DFT results

[HSE06] GaZnLiO3 (P21): magnetic moment per atom = 0.00 μB/atom
[N12] HfNi2Si2 (I4/mmm), on the lattice of TiNi2Si2: lowest optical phonon frequency at Γ (imaginary shown as negative) = 165.8 cm-1
[r2SCAN] IrCo8 (I4/mmm): density ρ = 10.77 g cm⁻³, cohesion energy = 4.98 eV/atom, DOS at EF = 0.71 per eV per atom
[r2SCAN+U+rVV10] dicobalt trioxide (Cm): density ρ = 5.41 g cm⁻³, decomposition energy (negative if stable) = 250 meV atom⁻¹; vs lab value: Co2O3 (hexagonal): density = 5.18 g/cm³